{"compound": "fluorite CdF2", "space_group": "Fm-3m", "system": "at 2.5 GPa", "method": "PBE+SOC", "harmonic mean of the directional hole effective masses [m0]": 2.916}
{"compound": "BN: monolayer hexagonal BN with 2 B removed, structure 053772", "method": "PBEsol", "energy referenced to the starting point [eV]": 1.60}
{"compound": "triclinic BiAsI3Br3", "space_group": "P-1", "method": "r²SCAN+D4", "formation enthalpy [eV atom⁻¹]": -0.48}
{"compound": "orthorhombic ZnSiAsP", "space_group": "Pmm2", "method": "DFT-r2SCAN", "formation enthalpy [eV atom⁻¹]": -0.29}
{"compound": "hexagonal lanthanum oxide", "space_group": "P-3m1", "system": "under 8 GPa", "method": "DFT-PBEsol", "bulk modulus B [GPa]": 155, "experiment": "La2O3 (A-type hexagonal, P-3m1) at ambient pressure: bulk modulus = 113 GPa"}
{"compound": "cubic magnesium silicide", "method": "DFT-r2SCAN", "mass per unit volume [g/cc]": 2.00, "atomization energy per atom [eV atom⁻¹]": 2.90, "experiment": "density = 1.99 g/cm³ (300 K)"}
{"compound": "monoclinic ReTiCa2O6", "space_group": "P2_1/c", "method": "DFT-HSE06", "formation enthalpy [eV atom⁻¹]": -2.72}
{"compound": "rhombohedral ZnBa2TeO6", "space_group": "R-3m", "method": "DFT-HSE06", "average volume per atom [Å3/atom]": 14.1}
{"compound": "hexagonal Cu2CaH2", "space_group": "P6/mmm", "method": "DFT-r2SCAN", "formation enthalpy [eV atom⁻¹]": -0.10}
{"compound": "MgCdZn2O4", "space_group": "P3m1", "method": "MACE-MPA-0 (machine-learned potential)", "arithmetic mean of the Voigt and Reuss shear moduli [GPa]": 30.65, "modulus of elasticity (Hill average) [GPa]": 84.05, "c11 [GPa]": 150.0, "c12 [GPa]": 85.45, "c13 [GPa]": 83.60, "c33 [GPa]": 172.8}
{"compound": "rhombohedral B7O9F3", "space_group": "R3", "method": "DFT-PBE", "average volume per atom [Å3/atom]": 27.6}
{"compound": "monoclinic Bi2Y4O9", "space_group": "C2/m", "method": "DFT-r2SCAN", "average volume per atom [Å3/atom]": 14.6}
{"compound": "orthorhombic Lu2SrSe4", "space_group": "Pnma", "method": "r²SCAN+rVV10", "mass per unit volume [g/cc]": 6.80, "formation energy with respect to competing phases [meV atom⁻¹]": -36, "atomization energy per atom [eV atom⁻¹]": 5.35, "experiment": "density = 6.74 g/cm³ (CaFe2O4 type, X-ray density)"}
{"compound": "tetragonal ZnCd2S3", "space_group": "I-4m2", "method": "PBE0@PBE", "calculated min. direct gap [eV]": 3.036}
{"compound": "cubic RbBrCl2", "space_group": "Pa-3", "method": "DFT-r2SCAN", "formation enthalpy [eV atom⁻¹]": -1.23, "experiment": "RbBrCl2 (phase not stated): formation enthalpy = -1.26 eV/atom (298 K)"}
{"compound": "tetragonal ordered Hf0.25Zr0.5Ti0.25O2", "space_group": "P-42m", "method": "DFT-PBE", "total (electronic + ionic) dielectric constant": 32.5}
{"compound": "rhombohedral GaInSe3", "space_group": "R3m", "system": "two-dimensional crystal, 2-layer slab", "method": "PET-OMat-S+D3(BJ) (machine-learned potential)", "cleaving energy [J m-2]": 0.42}
{"compound": "rhombohedral Cu4LiAs2", "space_group": "R-3m", "method": "DFT-r2SCAN", "average volume per atom [Å3/atom]": 14.8}
{"compound": "monoclinic B4P3N", "space_group": "Cm", "method": "PET-OMAD-S (machine-learned potential)", "longitudinal sound speed in the polycrystalline material [km/s]": 11.13, "aggregate shear-wave velocity VS [km/s]": 6.853, "Debye temperature (elastic) [K]": 1041}
{"compound": "orthorhombic Zn2La", "space_group": "Imma", "method": "DFT-r2SCAN", "mass per unit volume [g/cc]": 6.78, "formation energy with respect to competing phases [meV atom⁻¹]": -46, "atomization energy per atom [eV atom⁻¹]": 2.69, "density of states at the Fermi energy [per eV per atom]": 0.84}
{"compound": "cubic PtHfSi", "space_group": "F-43m", "system": "+1.5% isotropic strain within the (111) plane", "method": "RPBE", "E_strained − E_unstrained [meV atom⁻¹]": 7.316, "average in-plane normal stress (+ tensile, − compressive) [GPa]": 4.009}
{"compound": "monoclinic SnHg3F6", "space_group": "P2_1/c", "system": "gap: G0W0, wavelength: 589, thickness: 500", "method": "an independent-particle absorption spectrum (r²SCAN, shifted to G0W0's gap)", "calculated optical absorption edge minus bandgap [eV]": 0.10, "refractive index n (λ = 589 nm)": 1.88, "589 nm birefringence": 0.527}
{"compound": "ScAlH6", "space_group": "R-3", "method": "DFT-r2SCAN", "mass per unit volume [g/cc]": 1.68, "formation energy with respect to competing phases [meV atom⁻¹]": 168, "atomization energy per atom [eV atom⁻¹]": 2.87}
{"compound": "rhombohedral ferric hydroxide (Fe(OH)3)", "space_group": "R3c", "method": "r²SCAN+rVV10", "magnetic moment [Bohr magnetons per atom]": 0.00}
{"compound": "tetragonal Mn2Rb3Cl7", "space_group": "I4/mmm", "method": "r²SCAN+U", "maximum magnetic moment on an individual atom [μ_B]": 4.46, "net magnetization [T]": 0.00, "FM stabilisation energy against the most favourable competing order [meV per magnetic atom]": -32, "experiment": "ordered moment = 4.3 μB (Sr3Ti2O7 type, for Mn, along c, precipitated from solution, neutron diffraction)"}
{"compound": "tetragonal Sn2Co2Th", "space_group": "P4/nmm", "method": "PBEsol+DMFT at 600 K with a fixed double counting", "share of the density of states projected onto magnetic ions at the poorer gap edge in dynamical mean-field theory (0 if there is no gap or a wide band sets it) [%]": 0.0}
{"compound": "K2LaBiSe4", "space_group": "P2/m", "method": "DFT-HSE06", "calculated minimum direct band gap [eV]": 2.55}
{"compound": "trigonal InScRb2O4", "space_group": "P-3m1", "system": "carriers: electrons", "method": "a thermal average over PBEsol's bands (fitted to HSE06's)", "electron conductivity effective mass (HSE06) [m0]": 0.485}
{"compound": "orthorhombic MgHoO3", "space_group": "Pnma", "method": "DFT-r2SCAN", "mass per unit volume [g/cc]": 6.88, "formation energy with respect to competing phases [meV atom⁻¹]": 234}
{"compound": "K2NiF4-type barium orthostannate", "system": "under 1.5 GPa", "method": "DFT-PBEsol", "wavenumber of the lowest-lying optical phonon at the Brillouin zone centre (negative if imaginary) [cm^-1]": 89.72, "κl,avg (300 K) [W/(m·K)]": 4.997, "300 K lattice thermal conductivity (LTC) transverse to the c axis [W/(m·K)]": 5.299, "c-axis lattice thermal conductivity at room temperature [W/(m·K)]": 4.391, "average κL at room temperature (isotopically pure) [W/(m·K)]": 5.020}
{"compound": "tetragonal Cu4TlSe3", "space_group": "P4/mmm", "method": "DFT-r2SCAN", "mass per unit volume [g/cc]": 7.44, "formation energy with respect to competing phases [meV atom⁻¹]": 18, "atomization energy per atom [eV atom⁻¹]": 3.40, "density of states at the Fermi energy [per eV per atom]": 0.35}
{"compound": "tetragonal cobalt distannide (CoSn2)", "space_group": "I4/mcm", "system": "(101) face, 4.2 Å thick film", "method": "DFT-PBE", "vacuum work function [eV]": 4.39}